DFT results

Crystal, Space group, Functional, Small-sphere absorption in water over the 400–700 nm range [μm²/μm³], Small-sphere absorption in water over the 700–1350 nm range [μm²/μm³]
In4Pd2Mg3, C2/m, r2SCAN, 15, 3.2
RuLa5Si2, Pbam, r2SCAN, 14, 5.2
PbTl2Ca3, Cmmm, r2SCAN, 33, 3.2
HfScCa2P4, P2/m, r2SCAN, 20, 8.5
ZnMn7N2, P4/mmm, r2SCAN, 14, 4.8
Ga6PdGe2, P-62m, r2SCAN, 6.4, 1.7
AlAgMg2, Pmmm, r2SCAN, 7.3, 2.0
TiNiCuIn, F-43m, r2SCAN, 11, 6.2
InPt2Pr2, P4/mbm, r2SCAN, 16, 7.0
Pt3RhLa2Sb4, P-4m2, r2SCAN, 17, 6.9
Sr2Au3In6, P-62m, r2SCAN, 16, 4.7
InPd6NaO8, Pm-3, r2SCAN, 15, 5.0
ScAl2Sn, I4/mmm, r2SCAN, 8.7, 3.5
IrDySi, Pnma, r2SCAN, 12, 5.5
Sn2La5P2, Cmce, r2SCAN+rVV10, 15, 8.0
NiSbP, P21/c, r2SCAN, 9.4, 3.3
SnGa6Ag, P-1, r2SCAN, 5.6, 1.7
ScGa6Al2, P21/c, r2SCAN, 8.1, 2.1
InAuPt2, I4/mmm, r2SCAN, 19, 5.7
Al9Mg2Sr, R-3m, r2SCAN, 7.6, 2.0
Al6Au12Sr, R-3m, r2SCAN, 17, 2.2
TiHf2P2, P4/mbm, r2SCAN, 14, 5.6
NiFe2Mo, P4/mmm, r2SCAN, 7.2, 2.6
RhWNb6, I4/mmm, r2SCAN, 11, 3.0
PdAgTe, P4/nmm, r2SCAN, 9.6, 18
Zr3NiIr2Zn2In, Amm2, r2SCAN, 13, 5.6
Pd7MgSi2, I4/mmm, r2SCAN, 19, 4.8
Cu7Ca3Si4, C2/m, r2SCAN, 18, 6.7
MoTi2Mg, P4/mmm, r2SCAN, 11, 4.1
Sc3Y2, R-3m, r2SCAN, 22, 6.7
NbTiB2, Amm2, r2SCAN, 13, 5.0
ZnCuPd, P21/m, r2SCAN, 24, 4.4